At the r²SCAN with HSE06 band edges level, V_La in La₆MoO₁₂ (space group No. 148) (remark: further charges may be stable) shows a free-to-bound emission linewidth at 300 K (electron capture in charge state 0) of 0.78 eV. At the DD-RSH-CAM level, N_In in ordered In₀.₁₂₅Al₀.₈₇₅N (space group No. 8) shows a spectral width of the emission at T = 300 K (h⁺ capture, initial q = 0) of 0.71 eV. At the r²SCAN+rVV10 with HSE06 band edges level, Mo vacancy in 2H-MoSe2 (space group P63/mmc) (remark: The perfect crystal gains by a distortion that a defect or a carrier set off in another calculation, so it is probably unstable at 0 K, and these numbers are for the undistorted form) shows a free-to-bound emission linewidth at 300 K (electron capture in charge state 0) of 0.17 eV. According to r²SCAN with HSE06 band edges, V_S in PbFCl-type NdSF (remark: further charges may be stable) has a spectral width of the emission at T = 300 K (h⁺ capture, initial q = +1) of 0.45 eV. According to r²SCAN with HSE06 band edges, Cr_Cu in SrCuSeF (space group No. 129) has a free-to-bound emission linewidth at 300 K (electron capture in charge state +1) of 0.30 eV. At the DFT-HSE06 level, V_Mg in ordered Mg₀.₁₂₅Zn₀.₈₇₅Se (space group No. 216) (remark: further charges may be stable) shows a free-to-bound emission linewidth at 300 K (electron capture in charge state -1) of 0.31 eV. According to r²SCAN with HSE06 band edges, Eu_Y in Y₂Mo₃O₁₂ (space group No. 113) has a spectral width of the emission at T = 300 K (h⁺ capture, initial q = -1) of 0.50 eV. At the r²SCAN with HSE06 band edges level, K_Ba in Ba₂Si₅N₈ (space group No. 31) (site 2a at 0 0.14 0.37) (remark: further charges may be stable) shows a free-to-bound emission linewidth at 300 K (electron capture in charge state 0) of 0.63 eV.